Simulation summary

formula & space group & theory & electron-phonon interaction constant λ$_{el}$-ph & Σλ_ν/λ for the three lowest phonon branches (ν = 1–3) [%] & T$_c$ [K] & anisotropic T$_c$ [K] & McMillan superconducting critical temperature [K] & superconducting transition temperature from the Allen–Dynes formula [K] \\
\hline
CuSi$_2$Zr & P4/nmm, no. 129 & r²SCAN & 0.38 & 12 & 0.30 & 0.34 & 0.35 & 0.35 \\